Simulation summary

[DFT-PBEsol] Cd3Zn2SeTe4 (I-4m2): enthalpy of formation = -0.4 eV/atom
[DFT-PBEsol] Be5STe4 (Imm2, #44): enthalpy of formation = -0.5 eV/atom